When cubic YPt<sub>2</sub>In [Fm-3m, cubic] is calculated with r2SCAN+rVV10, the volume of the unit cell (Z = 4) is 305.0 Å³.

We ran PBEsol on monoclinic WSi<sub>2</sub>O<sub>6</sub> [C2/c, monoclinic] and found that its volume of the unit cell (Z = 4) is 409.1 Å³.

When orthorhombic CoNi<sub>4</sub>Cu<sub>3</sub> [Cmmm, orthorhombic] is calculated with EAM (force field), the volume of the unit cell (16 atoms) is 180.1 Å³ and the volume per atom is 11.26 Å³.

When orthorhombic FeCoPtNi [Pmmm, orthorhombic] is calculated with PBEsol, the volume of the unit cell is 47.98 Å³, the number of atoms in the cell is 4 and the volume per atom is 12.00 Å³.

We ran r2SCAN+U on Mg3V2O5 [Immm] and found that its volume of the unit cell is 192.4 Å³ and its number of atoms in the cell is 20.

When orthorhombic ordered Si<sub>1.5</sub>Ge<sub>0.5</sub>C [Imm2, orthorhombic] is calculated with PET-MAD-S 1.6 (machine-learned potential), the volume of the unit cell (12 atoms) is 156.8 Å³ and the volume per atom is 13.07 Å³.

We ran SCAN+rVV10 on ZnHgTi2O6 [R3] and found that its volume of the unit cell (hexagonal axes) is 334.3 Å³ and its number of formula units Z is 3.

We ran r2SCAN on Sr2RuFeO6 [C2/m] and found that its volume of the unit cell is 242.4 Å³, its number of formula units Z is 2 and its volume per atom is 12.12 Å³.

When trigonal AuAg<sub>4</sub>In [P3m1, trigonal] is calculated with r2SCAN, the volume of the unit cell (6 atoms) is 110.0 Å³.

We ran r2SCAN on half-Heusler MgCuSn and found that its volume of the unit cell is 235.8 Å³ and its number of formula units Z is 4.

We ran PET-MAD-S 1.6 (machine-learned potential) on BaHg2P2 [I4/mmm] and found that its volume of the unit cell (10 atoms) is 264.3 Å³ and its volume per atom is 26.43 Å³.

When monoclinic CoIn [C2/m, monoclinic] is calculated with PBEsol, the volume of the unit cell (16 atoms) is 258.3 Å³ and the volume per atom is 16.14 Å³.

When trigonal VMo<sub>7</sub>N<sub>8</sub> [P3m1, trigonal] is calculated with SevenNet-0 (machine-learned potential), the volume of the unit cell (16 atoms) is 161.7 Å³.

We ran r2SCANh on BeP [Pbca] and found that its volume of the unit cell (16 atoms) is 213.4 Å³ and its volume per atom is 13.34 Å³.

We ran r2SCAN+D3(BJ) on tetragonal TaAsO<sub>5</sub> [P4/n, tetragonal] and found that its volume of the unit cell (14 atoms) is 170.9 Å³.

We ran PET-OMAD-S (machine-learned potential) on tetragonal HgIn<sub>2</sub>Se<sub>4</sub> (mercury indium selenide) [P-42m, tetragonal] and found that its volume of the unit cell (7 atoms) is 198.3 Å³.

We ran r2SCAN on monoclinic ordered CsGe<sub>0.5</sub>Si<sub>0.5</sub> [C2/c, monoclinic] and found that its volume of the unit cell is 1292 Å³ and its number of atoms in the cell is 32.

When tetragonal Pt<sub>3</sub>Ag<sub>5</sub> [P4/mmm, tetragonal] is calculated with PET-OMAD-S (machine-learned potential), the volume of the unit cell (Z = 1) is 127.4 Å³.

When monoclinic PtPdCo<sub>2</sub>Si<sub>4</sub> [Pm, monoclinic] is calculated with MACE-MPA-0 (machine-learned potential), the volume of the unit cell is 106.3 Å³ and the number of atoms in the cell is 8.

When rhombohedral Ti<sub>2</sub>SbTe<sub>2</sub> [R-3m, rhombohedral] is calculated with PBE, the volume of the unit cell (hexagonal axes) is 389.7 Å³ and the number of atoms in the cell is 15.

We ran PET-OMat-S (machine-learned potential) on Mg2GeSiN4 [I-42m] and found that its volume of the unit cell is 181.5 Å³, its number of formula units Z is 2 and its volume per atom is 11.35 Å³.

When Ca2LaCu4Ga2 [C2/m] is calculated with r2SCAN, the volume of the unit cell is 361.1 Å³ and the number of atoms in the cell is 18.

We ran r2SCAN on hexagonal La<sub>3</sub>VO<sub>6</sub> [P-62m, hexagonal] and found that its volume of the unit cell (Z = 1) is 201.3 Å³.

We ran r2SCAN on hexagonal Al<sub>4</sub>AsPS<sub>3</sub> [P-6m2, hexagonal] and found that its volume of the unit cell is 174.3 Å³ and its number of atoms in the cell is 9.